Computed values

Formula; Symmetry; Case; Method; Result
NbVC2 (niobium vanadium carbide); R-3m; -; r²SCAN; "interband ε2 (0.5 eV) 105; interband ε2 (0.75 eV) 55; interband ε2 (1 eV) 33; interband ε2 (1.25 eV) 19; interband ε2 (1.5 eV) 14; interband ε2 (2 eV) 14"
Mg3Al14O24; Cm; Al vacancy, site 4b at 0.0 0.25 0.38; r²SCAN with HSE06 band edges; "zero phonon line (electron capture at charge -2) 3.32 eV; relaxation energy (electron capture at charge -2) 1.31 eV; mean phonon energy (electron capture at charge -2) 74 meV; lower bound on the Huang Rhys factor (electron capture at charge -2) 17.6; classical barrier to nonradiative capture (electron capture at charge -2) 0.77 eV; emission peak if radiative (electron capture at charge -2) 2.01 eV"